Crystal  Space group  Method  Anisotropic Eliashberg T_c (r2SCAN) [K]
Sr3Au4Ge4  Immm  anisotropic Eliashberg theory in r2SCAN  1.9